Formula, Symmetry, Functional, Remark, Magnetic moment [μB/atom]
La3Sb, Pm-3m, r2SCAN meta-GGA, -, 0.0
Li2LaI3, R-3m, r2SCAN+rVV10, the magnetic order is undecided, 0.0
Cs3Ga8Bi, I-4m2, r2SCAN meta-GGA, -, 0.0
Na3NbO4, P2/c, r2SCAN meta-GGA, -, 0.0
Be2Fe(PO4)2, C2, r2SCAN+U, the magnetic order is undecided, 0.3
YB2C, Pbam, r2SCAN+rVV10, -, 0.0
Sb2O3, P42/nmc, r2SCAN meta-GGA, -, 0.0
wurtzite InN, P63mc, HSE06 hybrid DFT, -, 0.0
RbLi3SiO4, P2, r2SCAN meta-GGA, -, 0.0
CsIn2NbSe6, P1, HSEsol, -, 0.0
α-TiPd, -, DFT (PBE), -, 0.0
KSrSb, P-62m, r2SCAN meta-GGA, -, 0.0
Tl2Ra2O5, Cc, DFT (PBE), -, 0.0
RbCrH2O, R-3m, r2SCAN meta-GGA, -, 0.0
KZnAs, P6_3/mmc, r2SCAN+rVV10, -, 0.0
NiPt2Zn, P4/mmm, r2SCAN meta-GGA, -, 0.3